formula	symmetry	theory	unit-cell volume [Å³]	number of formula units Z
ThCoSb	P6_3mc, #186	r2SCAN	135.5	2